DFT results

* Cu₃AgAl₄O₈ [R-3m]: MACE-MPA-0 (machine-learned potential) unit cell volume (hexagonal axes) 510.5 Å³, number of atoms in the cell 48, volume per atom 10.64 Å³
* Ir₇Cd [Fm-3m]: SCAN conventional cell volume (Z = 4) 452.9 Å³